{"compound": "BABF", "space_group": "P-62c, hexagonal", "method": "DFT (r2SCAN)", "average phonon frequency of the Ba atoms [cm⁻¹]": 96, "average phonon frequency of the Al atoms [cm⁻¹]": 464, "average phonon frequency of the B atoms [cm⁻¹]": 915, "average phonon frequency of the O atoms [cm⁻¹]": 530, "average phonon frequency of the F atoms [cm⁻¹]": 280}
{"compound": "Zn2MnSbO6", "space_group": "P1", "method": "r2SCAN+U", "rate of change of the band gap with pressure [meV/GPa]": -10.4, "theoretical band gap volume deformation potential [eV]": 1.76, "theoretical direct-gap volume deformation potential aV [eV]": 1.80, "relative change in magnetic moment per unit volumetric strain, (dM/M)/(dV/V)": 0.30, "hydrostatic bulk modulus [GPa]": 170}
{"compound": "chalcopyrite InAlAs2", "system": "In vacancy", "method": "r2SCAN+rVV10 with HSE06 band edges", "remark": "further charges may be stable", "no-phonon line energy for electron trapping by the defect in charge state -1 [eV]": 1.05, "Franck-Condon shift dFC for capture of an electron by a center of charge -1 [eV]": 0.17, "mean phonon energy Eph for capture of an electron by the -1 charge state [meV]": 25, "lower bound to the Huang-Rhys S factor for electron capture at a centre in charge state -1": 6.6, "classical electron capture barrier for charge state -1 [eV]": 1.16, "PL peak position for radiative electron capture by the -1 charge state [eV]": 0.88}
{"compound": "TiPdNiGa", "space_group": "F-43m, cubic", "method": "DFT (LDA)", "remark": "without LO-TO splitting", "ω_max(Γ) [cm⁻¹]": 232}
{"compound": "TiGe2O6", "space_group": "P-31m, trigonal", "method": "WC", "direction-averaged hole mass mh (harmonic mean) [mₑ]": 1.002, "Hill-averaged shear modulus GH [GPa]": 137.3, "E_Hill [GPa]": 344.8, "elastic modulus C11 [GPa]": 429.1, "elastic modulus C12 [GPa]": 172.1}
{"compound": "La2CS", "space_group": "R-3m, rhombohedral", "method": "DFT (r2SCAN)", "EFG Vzz (La) [×10²¹ V/m²]": 0.03, "EFG Vzz (C) [×10²¹ V/m²]": 0.47, "asymmetry parameter of the electric field gradient at C": 0.00, "EFG Vzz (S) [×10²¹ V/m²]": 0.16, "asymmetry parameter of the electric field gradient at S": 0.00, "magnitude of e²qQ/h at the S site [MHz]": 0.276}
{"compound": "K6Po2Se", "space_group": "Immm, orthorhombic", "method": "r2SCAN+rVV10", "shortest K–Se distance [angstrom]": 3.34, "shortest K–Po distance [angstrom]": 3.55}
{"compound": "Co4Au5", "space_group": "I4/mmm", "method": "DFT-PBEsol", "remark": "doubtful", "spin polarization ratio near the Fermi energy [%]": -76.62}
{"compound": "Ta5Mo", "space_group": "P-3m1", "system": "(10-10) surface, 4.0 Å film", "method": "DFT (LDA)", "electronic density of states near the Fermi level (within about 0.2 eV) [states/eV per atom]": 1.538}
{"compound": "YSc3Ir4", "space_group": "P4/mmm, tetragonal", "method": "DFT (r2SCAN)", "bulk elastic modulus [GPa]": 168}
{"compound": "Ti4PtIn", "space_group": "C2/m, monoclinic", "method": "DFT (r2SCAN)", "average Bader charge of Ti [e]": 0.73, "average Bader charge of Pt [e]": -1.99, "average Bader charge of In [e]": -0.94}
{"compound": "RuGa2", "space_group": "Fddd", "method": "r2SCAN+SOC", "remark": "The undoped crystal's own electrons and holes change the coefficient by 10 μV/K or more up to 10¹⁹ per cm³ at 600 K and up to 10¹⁹ at 900 K, and the second set's often at heavier doping and lower temperature too. Those values hang on the gap, and on giving electrons and holes the same relaxation time. HSE06 gives these bands a gap of 0.59 eV", "S (undoped, τ ∝ 1/DOS, 300 K) [uV/K]": 422, "S (undoped, τ ∝ 1/DOS, 600 K) [uV/K]": 212, "S (undoped, τ ∝ 1/DOS, 900 K) [uV/K]": 151}
{"compound": "LaPt2GaAl", "space_group": "I-4m2, tetragonal", "method": "DFT (r2SCAN)", "ε2^inter(0.5 eV)": 63, "ε2^inter(0.75 eV)": 36, "ε2^inter(1 eV)": 24, "ε2^inter(1.25 eV)": 22, "ε2^inter(1.5 eV)": 22, "ε2^inter(2 eV)": 9.3}
{"compound": "CaSiN2", "space_group": "Pbca", "system": "N vacancy, site 8c at 0.2 0.57 0.41", "method": "hybrid DFT (HSE06)", "remark": "further charges may be stable", "(+/3+) thermodynamic transition level above the valence band edge [eV]": 1.32, "(+/3+) thermodynamic transition level below the conduction band edge [eV]": 3.42, "(-/+) thermodynamic transition level above the valence band edge [eV]": 3.50, "(-/+) thermodynamic transition level below the conduction band edge [eV]": 1.24}
{"compound": "Gd3Y13O24", "space_group": "C2, monoclinic", "method": "DFT (r2SCAN)", "remark": "without LO-TO splitting", "ω_max(Γ) [cm⁻¹]": 588}
{"compound": "SrCaSe2", "space_group": "P63/mmc, hexagonal", "method": "r2SCAN+rVV10", "volume per atom [Å³/atom]": 28.1}